Simulation summary

formula  space group  system  functional  100 × F_cubic/F_harmonic at classical thermal displacements  4ph percentage of the scattering rate of heat-carrying modes  percent of lattice heat conduction due to interband phonon tunneling
Y2AgZnAs2O2  P-4m2  300 K  DFT (r2SCAN)  18  9  8
Lu6UO12  R-3  300 K  DFT (r2SCAN)  14  14  8
CaPdF6  R-3  300 K  DFT (r2SCAN)  17  32  20
BaMg2Bi2  P-3m1  600 K  r²SCAN+rVV10  30  28  2
Na4UO5  I4/m  600 K  DFT (r2SCAN)  24  24  18
Sc2O2S  P-3m1  300 K  DFT (r2SCAN)  14  5  1
V2O5  C2/m  300 K  r²SCAN+rVV10  15  11  5
Ca2PtO4  Pbam  at 300 K  DFT (r2SCAN)  15  7  2
CaSn2O5  P-1  600 K  DFT (r2SCAN)  22  29  37
RhBr3  C2/m  600 K  r²SCAN+rVV10  23  12  4
MgInAlSe4  I-4  at 600 K  r²SCAN+rVV10  27  16  3
NaBa2AgO4  P4/mmm  at 300 K  DFT (r2SCAN)  18  8  5